compound  symmetry  theory  remark  result
tetragonal IrPtNi$_{2}$Si$_{2}$  P4mm  DFT-r2SCAN  -  cell volume V (Z = 1) 74.45 Å³
trigonal B$_{6}$Sb$_{5}$P  P31m  r2SCAN+D3(BJ)-ATM  -  cell volume V (Z = 1) 199.7 Å³
rhombohedral AsI$_{3}$  R$\bar{3}$  LAK  -  cell volume V (hexagonal axes, Z = 6) 1065 Å³
tetragonal Pd$_{8}$Ge  I4/mmm  DFT (LDA)  -  cell volume V 254.4 Å³; number of formula units Z 2; volume per atom 14.13 Å³
rhombohedral Zr$_{2}$InAs  R3m  DFT-HSE06  -  cell volume V (hexagonal axes) 267.2 Å³; number of formula units Z 3; volume per atom 22.27 Å³
orthorhombic Mo$_{2}$CoP  Amm2  SevenNet-0 (machine-learned potential)  doubtful: it relaxed to a cell whose proportions differ from the given one's by over 8%  cell volume V 107.5 Å³; number of atoms in the cell 8
tetragonal LaTiAs  P4/nmm  MS-PBEl  -  cell volume V 135.3 Å³; number of formula units Z 2
triclinic Lu$_{3}$YAc$_{4}$O$_{12}$  P$\bar{1}$  DFT-r2SCAN  -  cell volume V (20 atoms) 310.0 Å³